Computed values

According to LDA, the tetragonal LiBeAs(100) surface (space group P4/nmm, no. 129) (7.5 Å film) has a surface ionization potential of 4.35 eV.

According to revPBE, tetragonal HfScN2 (space group P4/mmm, no. 123) (1 + 1 superlattice) has an electronic DOS in a window of about ±0.4 eV centered on the Fermi energy of 0.208 states/eV per atom.